formula & symmetry & system & measured & method & remark & result \\
\hline
Ba$_{4}$SnS$_{4}$F$_{4}$ & #121 & - & - & r²SCAN & - & maximum zone-center phonon frequency without the nonanalytic correction 359 1/cm; Raman shift of the strongest line from 120 to 400 cm⁻¹ 338 1/cm; scattering efficiency S of the strongest band at Raman shifts from 120 to 400 cm⁻¹ 307.4 10⁻⁹ per cm and steradian; Raman efficiency summed over all non-longitudinal modes between 120 and 400 cm⁻¹ 788.2 10⁻⁹ per cm and steradian; area of the most intense Raman band in the 120–400 cm⁻¹ range as a percentage of the full-spectrum area 36 % \\
Mg$_{3}$Ru$_{2}$Ge & #227 & - & - & r²SCAN & - & mass per unit volume 5.75 g cm⁻³; crystal binding energy relative to isolated atoms 3.79 eV atom⁻¹; total DOS at the Fermi energy 0.473 per eV per atom \\
ordered ZnHf$_{0.5}$Ti$_{0.5}$N$_{2}$ & #31 & - & - & HSE06+D3 & - & computed direct gap E$_{g}$^dir 2.47 eV; mass per unit volume 7.74 g cm⁻³ \\
Ho$_{2}$RuGa & #123 & - & - & r²SCAN & - & atomic volume 21 Å³ per atom \\
CsCd$_{4}$Sb$_{3}$ & #123 & - & - & r2SCAN+rVV10 & - & shear modulus G 13 GPa; Young's modulus E 34 GPa \\
hcp Cd & - & - & - & GGA-PBEsol & - & lowest q = 0 optical phonon frequency ν$_{opt}$ (minus sign if imaginary) 41.59 1/cm \\
Nb$_{3}$Fe$_{3}$Be$_{2}$B & #189 & - & - & r²SCAN & - & mass per unit volume 7.45 g cm⁻³; formation energy ΔE$_{cp}$ relative to the most competing phases 72 meV per atom; crystal binding energy relative to isolated atoms 5.47 eV atom⁻¹; total DOS at the Fermi energy 0.44 per eV per atom \\
ZnSe & - & - & a = 5.669 Å (cubic), density = 5.26 g/cm³ (cubic) & GGA-PBEsol & - & a-axis lattice constant 5.638 Å; mass per unit volume 5.350 g cm⁻³; average nearest-neighbor distance 2.441 Å; mean separation ⟨d⟩ between zinc and its 4 closest neighbors 2.441 Å \\
VWCN & P3m1 & - & - & MACE-MPA-0 (machine-learned potential) & - & single-crystal elastic constant C44 104.5 GPa; Poisson's ratio ν$_{H}$ in the Hill approximation 0.325; polycrystalline longitudinal elastic wave velocity v$_{l}$ 6.824 km s⁻¹; polycrystalline shear wave velocity 3.477 km s⁻¹; θ$_{D}$ from elastic constants 545.6 K \\
Lu$_{2}$NCl$_{2}$ & #164 & - & - & r2SCAN+rVV10 & - & computed energy band gap 0.0 eV \\
TaV$_{2}$B$_{6}$ & #166 & - & - & PET-OMAD-S (machine-learned potential) & - & atomic volume 8 Å³ per atom \\
ordered Cs$_{0.5}$Rb$_{0.5}$Se$_{0.25}$S$_{0.75}$ & #25 & - & - & r²SCAN & - & mass per unit volume 3.04 g cm⁻³; formation energy ΔE$_{cp}$ relative to the most competing phases 19 meV per atom; crystal binding energy relative to isolated atoms 2.88 eV atom⁻¹ \\
PaTe & #166 & - & - & r²SCAN & - & mass per unit volume 9.90 g cm⁻³; crystal binding energy relative to isolated atoms 5.11 eV atom⁻¹; total DOS at the Fermi energy 0.993 per eV per atom \\
CuNiF$_{6}$ & #148 & - & - & r²SCAN & - & mass per unit volume 4.52 g cm⁻³; crystal binding energy relative to isolated atoms 3.52 eV atom⁻¹; total DOS at the Fermi energy 0.33 per eV per atom \\
CdZn$_{2}$Se$_{2}$Te & #156 & - & - & GGA-PBE & - & lowest q = 0 optical phonon frequency ν$_{opt}$ (minus sign if imaginary) 34.71 1/cm \\
TiMoC & #160 & - & - & GGA-PBEsol & doubtful: the cell is unstable against strain in DFT & single-crystal elastic constant C11 350.9 GPa; single-crystal elastic constant C12 112.3 GPa; single-crystal elastic constant C13 165.3 GPa; single-crystal elastic constant C33 313.4 GPa; single-crystal elastic constant C44 -40.40 GPa \\
Pd$_{7}$Cu$_{3}$ & #5 & - & - & GGA-PBE & - & computed energy band gap 0.0 eV \\
NaLiZnTe$_{2}$ & #156 & - & - & HSE & - & computed energy band gap 1.8 eV \\
GaAs & - & biaxially strained by +3% in the (001) plane & - & GFN1-xTB (tight binding) & - & strain energy E$_{s}$ 10.09 meV per atom; average in-plane stress (tensile positive) 2.180 GPa \\
Li$_{3}$MgPd$_{2}$Si$_{2}$ & #160 & - & - & r²SCAN & - & mass per unit volume 4.79 g cm⁻³; formation energy ΔE$_{cp}$ relative to the most competing phases 5 meV per atom; crystal binding energy relative to isolated atoms 3.52 eV atom⁻¹; total DOS at the Fermi energy 0.31 per eV per atom \\
Zn$_{2}$AlPS$_{2}$ & #160 & - & - & GGA-PBE & - & formation energy from the elements -0.8 eV atom⁻¹ \\
Ba$_{2}$Ge & #62 & - & - & r2SCAN+rVV10 & - & computed energy band gap 0.1 eV \\
Sr$_{3}$MgNb$_{2}$O$_{9}$ & #164 & - & - & r²SCAN & - & computed energy band gap 3.3 eV \\
V4SiB4 & Immm & - & - & r²SCAN & - & shear modulus G 165.7 GPa; Young's modulus E 410 GPa \\